{"formula": "O6 Sn5", "sg": "P21/c, monoclinic", "xc": "r²SCAN+rVV10", "energy above hull [meV/atom]": 38, "cohesive energy [eV/atom]": 4.69, "density [g/cm³]": 6.05, "formation energy with spin-orbit coupling [eV/atom]": -1.550}
{"formula": "Cs1 O8 P3", "sg": "P-3, trigonal", "xc": "r2SCAN", "energy above hull [meV/atom]": 10, "cohesive energy [eV/atom]": 5.05, "density [g/cm³]": 3.53}
{"formula": "CuTa2O6", "sg": "C2/m", "xc": "r2SCAN", "energy above hull [meV/atom]": 86, "cohesive energy [eV/atom]": 6.58, "density [g/cm³]": 8.00, "formation energy with spin-orbit coupling [eV/atom]": -2.486}
{"formula": "Sr3EuZr4O12", "sg": "Pm", "xc": "r2SCAN", "energy above hull [meV/atom]": 1, "cohesive energy [eV/atom]": 6.81, "density [g/cm³]": 5.83}
{"formula": "O9 Ti4 Tl2", "sg": "C2/m, monoclinic", "xc": "r2SCAN", "energy above hull [meV/atom]": 1, "cohesive energy [eV/atom]": 6.07, "density [g/cm³]": 5.88, "formation energy with spin-orbit coupling [eV/atom]": -2.811}
{"formula": "Al1 Ge1 Po1", "sg": "R-3m, rhombohedral", "xc": "r²SCAN+rVV10", "energy above hull [meV/atom]": 0.0, "cohesive energy [eV/atom]": 3.58, "density [g/cm³]": 5.77, "formation energy with spin-orbit coupling [eV/atom]": -0.096}
{"formula": "RbTlCuCl4", "sg": "P21/m", "xc": "r²SCAN+rVV10", "energy above hull [meV/atom]": 63, "cohesive energy [eV/atom]": 3.11, "density [g/cm³]": 4.16, "formation energy with spin-orbit coupling [eV/atom]": -1.293}
{"formula": "Rb4Mg3F10", "sg": "I4/mmm", "xc": "r2SCAN", "energy above hull [meV/atom]": 0.0, "cohesive energy [eV/atom]": 4.46, "density [g/cm³]": 4.06}
{"formula": "ordered LiInTe0.5Se1.5", "sg": "C2, monoclinic", "xc": "r²SCAN+rVV10", "energy above hull [meV/atom]": 6, "cohesive energy [eV/atom]": 3.34, "density [g/cm³]": 4.60, "formation energy with spin-orbit coupling [eV/atom]": -0.949}
{"formula": "S3 Sr2 Zn1", "sg": "Pnma, orthorhombic", "xc": "r2SCAN", "energy above hull [meV/atom]": 36, "cohesive energy [eV/atom]": 4.25, "density [g/cm³]": 3.94}
{"formula": "rhombohedral MoS2", "xc": "r²SCAN+rVV10", "energy above hull [meV/atom]": 0.0, "cohesive energy [eV/atom]": 5.04, "density [g/cm³]": 4.91, "experiment": "density = 5.0098 g/cm³ (3R, single crystal); MoS2 (P63/mmc): cohesive energy = 5.18 eV per atom"}
{"formula": "Br6 Mn1 Na1 Tl2", "sg": "P-1, triclinic", "xc": "r²SCAN+U+rVV10", "energy above hull [meV/atom]": 76, "density [g/cm³]": 5.39, "formation energy with spin-orbit coupling [eV/atom]": -1.040}
{"formula": "Ba1 Ge1 K2 O4", "sg": "I-4, tetragonal", "xc": "r2SCAN", "energy above hull [meV/atom]": 86, "cohesive energy [eV/atom]": 4.50, "density [g/cm³]": 3.68}
{"formula": "In1 Pb2 S5 Y1", "sg": "Cmc21, orthorhombic", "xc": "r²SCAN+rVV10", "energy above hull [meV/atom]": 20, "cohesive energy [eV/atom]": 4.35, "density [g/cm³]": 5.88, "formation energy with spin-orbit coupling [eV/atom]": -1.121}
{"formula": "Cl6 Cr1 In2 Tl2", "sg": "C2/m, monoclinic", "xc": "r²SCAN+U+rVV10", "energy above hull [meV/atom]": 73, "density [g/cm³]": 4.51, "formation energy with spin-orbit coupling [eV/atom]": -1.044}
{"formula": "Cr1 Ge1 Li1 Te3", "sg": "P21/m, monoclinic", "xc": "r²SCAN+rVV10", "energy above hull [meV/atom]": 39, "cohesive energy [eV/atom]": 3.31, "density [g/cm³]": 5.66, "formation energy with spin-orbit coupling [eV/atom]": -0.483}